Compound; Space group; System; Theory; Electron v_avg from x = 0 to 50 nm under an applied field of 100 kV/cm [10⁷ cm/s]; Electron mobility parallel to the electric field (Monte Carlo) [cm² V⁻¹ s⁻¹]
Ga2Se5; C2, monoclinic; bands: hse06, direction: fastest, kelvin: 300, field: 100, length: 50; ensemble Monte Carlo (on r2SCAN's valleys corrected by HSE06); 0.74; 98